LaMn2O6Sr [I-42m, #121] was studied in HSE, where its calculated band gap equals 0.00 eV.

Within r2SCAN+rVV10, CoRu3Si5W [P4mm, #99] (under biaxial strain of +2.4% in the (001) plane, other dimensions fixed) is found to have a density of states within about 0.2 eV of the Fermi level of 0.461 states/eV per atom, an energy relative to the unstrained cell of 24.49 meV/atom and a mean in-plane stress, positive in tension of 12.85 GPa.

Cu2Ga5NO2 [R-3m, #166] was studied in r²SCAN, where its density equals 7.09 g/cm³, its energy above competing phases equals 242 meV/atom, its cohesive energy equals 3.89 eV/atom and its states at Fermi level equals 0.14 per eV per atom.

Within r2SCAN+SOC, Ta3Ti3CN2 [P3m1] is found to have a volume of 13.0 Å³ per atom.

AgAs2MnO7 [C2, #5] was studied in r2SCAN+U, where its energy above hull equals 24 meV/atom and its density equals 5.09 g/cm³.

Within r²SCAN, Ca5Si4 [C2/m, #12] (remark: metallic, and in good metals electrons carry most of the heat) is found to have a bulk over shear modulus of 1.40, a longitudinal sound speed of 6.39 km/s, a transverse sound speed of 3.87 km/s, a mean sound speed of 4.27 km/s, a Debye temperature of 435 K and a minimum lattice thermal conductivity of 0.92 W/(m K).

Within r2SCAN+rVV10, GaIrS3 [P21/m] (at 300 K) is found to have a median free path (heat carriers) of 110 nm, a median speed (heat carriers) of 2.5 km/s and a median lifetime (heat carriers) of 37 ps.

Within r2SCAN+rVV10 shifted to the HSE06 gap, Mg2TeI2 [R-3m] is found to have a calculated onset above band gap of 0.84 eV, an onset of direct absorption at 10 per μm of 3.80 eV, a direct absorption at 589 nm of 0.00 per μm and an efficiency of an ideal solar cell 0.5 μm thick by direct absorption of 2.1 %.

Cu9La2Mn3P7 [P-6, #174] was studied in r²SCAN, where its log moment slope with log volume equals 0.39 and its hydrostatic bulk modulus equals 113 GPa.

Within r2SCAN+rVV10 with HSE06 band edges, P-3m1 SnS2(0001) on Fm-3m PbS(111) is found to have a valence offset (film less substrate) of -2.17 eV.

Within r2SCAN with HSE06 band edges, a vacancy on the N sublattice in Ca5N6Si2 [C2/m, #12] (on the 4i (0.36, 0, 0.07) site) (remark: further charges may be stable) is found to have a unpaired electrons (charge +3) of 0.00, a unpaired electrons (charge +2) of 1, a unpaired electrons (charge +1) of 0.00 and a unpaired electrons (charge -1) of 0.00.

Ca3GaSn12 [P4/mmm, #123] was studied in r²SCAN, where its field gradient Vzz (Ga) equals 0.84 ×10²¹ V/m², its field gradient's asymmetry (Ga) equals 0.00, its quadrupole coupling size (Ga) equals 3.46 MHz and its highest NQR line (Ga) equals 1.73 MHz.

Within r2SCAN+rVV10, Cu3Al(021) [Pmmn]/BaHfN2(001) [P4/nmm] (remark: this method failed a lab check: work of separation) is found to have a work of separation of 1.55 J/m².

GeIr2O7 [P2/m, #10] was studied in r2SCAN+rVV10, where its magnetic moment equals 0.00 μB per atom.

Within r²SCAN, a (110)-oriented film of Cu2HfIn (around 9 angstroms thick, outermost copper swapped out for cobalt) (remark: doubtful) is found to have a largest spin moment on one atom of 1.116 μB.

Within r2SCAN with HSE06 band edges, Li on the Nd site in LiMo4Nd2O16Tl [C2/c, #15] (remark: further charges may be stable) is found to have a unpaired electrons outside 4f shells (charge -1) of 1 and a unpaired electrons outside 4f shells (charge -2) of 0.00.

An Al substitutional on In adjacent to a Mg substitutional on In in cubic In2O3 was studied in PBE0 (remark: the host may rearrange around Al_In–Mg_In(+1)), where its transition level above valence band (+1/0) equals 0.83 eV.

Within r²SCAN, AsKO2 [Pbcm, #57] is found to have an electrons per atom (filled shells, O 2p) of 5.0 and a band centre from the valence band top (filled shells, O 2p) of -2.42 eV.

Within GW (G0W0@r2SCAN), As3Ge2PZn2 [C2, #5] is found to have a calculated least direct gap of 1.37 eV, a quasiparticle weight at valence top of 0.77, a quasiparticle weight at conduction bottom of 0.78, a calculated band gap with spin-orbit coupling of 1.31 eV and a calculated least direct gap with spin-orbit coupling of 1.31 eV.

La2MgPd2 [P4/mbm, #127] was studied in r²SCAN, where its bulk modulus equals 65 GPa.

CB electrons in Na2O3Sn [C2/c, #15] was studied in r2SCAN+SOC, where its Seebeck coefficient at 900 K (doping 1e+18 per cm³) equals -503 μV/K, its Seebeck coefficient at 900 K (doping 1e+19 per cm³) equals -308 μV/K and its Seebeck coefficient at 900 K (doping 1e+20 per cm³) equals -133 μV/K.

Within r²SCAN, FeCo3 [P63/mmc] is found to have a magnetic moment of 2.05 μB per atom.

Within r2SCAN with HSE06 band edges, the interface between Y3Ga and a-HfO2 (remark: a learned potential made the glass; doubtful) is found to have a hole barrier of 4.653 eV.

A La substitutional on Zr adjacent to a Sc substitutional on Zr in monoclinic O2Zr was studied in HSE (remark: the host may rearrange around La_Zr–Sc_Zr(0)), where its net spin moment (charge 0) equals 0 μB.